Calculated properties

compound, space group, functional, surface formation energy [J/m^2]
Ag2CdSiO4 (001), "I-4, No. 82", r2SCAN meta-GGA, 0.6